## amorphous Ta2O5-Al2O3-Nb2O5 (molar ratio 53:31:16)
r2SCAN+rVV10 results
remark: a learned potential made the glass
density: 6.008 g/cm³
Young's modulus: 91.995 GPa
mean coordination of the cations: 5.258
mean bond length: 1.921 Å
formation energy: -3.024 eV/atom

## moganite (silica), P atom occupying a Si lattice site (PSi), 8f site at (0.17, 0.25, 0.15), most favorable growth conditions for the defect
r2SCAN with HSE06 band edges results
formation energy with Fermi level at valence band top (charge 0): 2.62 eV
formation energy with Fermi level at valence band top (charge -1): 8.46 eV

## NASICON-type lithium indium phosphate [#148]
HSE06 results
calculated band gap: 5.92 eV

## Sr4BiI5 [C2/m], Li on Sr's site, site 4i at 0.5 0 0.76, in the growth that favours it most
r2SCAN+rVV10 with HSE06 band edges results
remark: further charges may be stable
formation energy with Fermi level at valence band top (charge 0): 0.97 eV
formation energy with Fermi level at valence band top (charge -1): 1.53 eV

## amorphous O66.67Sn33.33, H interstitial defect (H(i)), arithmetic mean over sites, Fermi level at E_V, with respect to molecular H2
HSE06 results
remark: this method failed its lab check; a learned potential made the glass; only 1 of 6 sites gave a value; the carrier often lies away from the defect
formation energy (charge -1): 2.30 eV

## trivanadium tetrasulfide [#12]
r²SCAN results
states at the Fermi level: 0.071 per eV per atom

## double perovskite Ba2YSbO6, K atom occupying a Ba lattice site (KBa)
r2SCAN with HSE06 band edges results
remark: further charges may be stable
transition level above valence band (0/-1): 0.61 eV
transition level below conduction band (0/-1): 5.12 eV

## arsenic selenide [#2], temperature: 300 K
r2SCAN+rVV10 results
median speed (heat carriers along the worst direction): 0.96 km/s
median lifetime (heat carriers along the worst direction): 9.4 ps

## MgCrF6 [R-3]
r2SCAN+U results
energy of formation: -3.11 eV/atom

## (110) SrNb8O14 surface [#55], outermost layer Sr2O2, subsurface Nb and, on the other side, outermost layer Nb, subsurface 2 O
r²SCAN results
mean surface energy: 1.37 J/m²
mean tensile surface stress averaged over directions: -0.9 N/m

## Ti2Pd3Te8Se2 [#156], neutral antisite Te on the Pd sublattice (TePd) (site 3 of 3), supercell of 45 atoms
optB88-vdW results
density of states within about 0.4 eV of the Fermi level: 0.566 states/eV per atom

## Cs2NaTl3I6 [#12]
r2SCAN+rVV10 results
nearest neighbours (Na–I): 3.30 Å
nearest neighbours (Tl–I): 3.44 Å
nearest neighbours (Cs–I): 3.72 Å